Simulation summary

* VCoPd6 (P4/mmm, No. 123): r2SCAN + spin-orbit coupling orbital moment per Co atom (M ∥ c) 0.071 μB, orbital moment per Co atom (M ∥ a) 0.087 μB
* Co4N (Pm-3m, No. 221): r2SCAN + spin-orbit coupling orbital moment per N atom (M ∥ a) 0.002 μB
* TiPd5Al4 (P4/mmm, No. 123): r2SCAN + spin-orbit coupling orbital moment per Ti atom (M ∥ a) -0.003 μB
* CoNi (P4/nmm): r2SCAN + spin-orbit coupling orbital moment per Co atom (M ∥ c) 0.072 μB, orbital moment per Ni atom (M ∥ c) 0.045 μB, orbital moment per Co atom (M ∥ a) 0.072 μB, orbital moment per Ni atom (M ∥ a) 0.044 μB
* CoNi4Cu5 (C2/m, No. 12): r2SCAN + spin-orbit coupling orbital moment per Co atom for M ∥ [−0.90 0 1] 0.068 μB, μ_orb of Co (spins ∥ b) 0.067 μB
* VNiGe (P63/mmc, No. 194): r2SCAN + spin-orbit coupling orbital moment per V atom (M ∥ a) -0.015 μB
* W2Fe21B6 (Fm-3m, No. 225): r2SCAN + spin-orbit coupling orbital moment per W atom (M ∥ a) -0.020 μB
* Ti2Mn3Al (P63/mmc, No. 194): r2SCAN + spin-orbit coupling m_orb(Ti) for M ∥ [110] -0.007 μB, orbital moment per Ti atom (M ∥ c) -0.007 μB
* TaMoFe4 (F-43m, No. 216): r2SCAN + spin-orbit coupling orbital moment per Mo atom (M ∥ a) -0.021 μB, orbital moment per Fe atom (M ∥ a) 0.046 μB
* HfNbMn2 (P4/mmm, No. 123): r2SCAN + spin-orbit coupling orbital moment per Mn atom (M ∥ a) -0.007 μB
* MoCrIr2 (I4/mmm, No. 139): r2SCAN + spin-orbit coupling orbital moment per Cr atom (M ∥ c) 0.033 μB, orbital moment per Mo atom (M ∥ a) -0.008 μB, orbital moment per Cr atom (M ∥ a) 0.038 μB
* V4Cr3Ir (P4/mmm, No. 123): r2SCAN + spin-orbit coupling orbital moment per V atom (M ∥ c) -0.026 μB, orbital moment per V atom (M ∥ a) -0.026 μB
* MnVF6 (P-1, No. 2): r2SCAN + spin-orbit coupling orbital moment per Mn atom for M ∥ [1 −0.15 −0.32] -0.003 μB, orbital moment per V atom for M ∥ [1 −0.15 −0.32] -0.029 μB, m_orb(Mn) for M ∥ [1 −3 −4] -0.004 μB, m_orb(V) for M ∥ [1 −3 −4] -0.019 μB
* TiNi2Pd6 (C2/m): r2SCAN + spin-orbit coupling μ_orb of Ti (spins ∥ b) -0.002 μB, μ_orb of Ni (spins ∥ b) 0.064 μB
* TiFe2Zn (P4/mmm): r2SCAN + spin-orbit coupling orbital moment per Ti atom (M ∥ a) -0.015 μB
* NbV2Sn (Ama2, No. 40): r2SCAN + spin-orbit coupling orbital moment per Nb atom (M ∥ c) -0.006 μB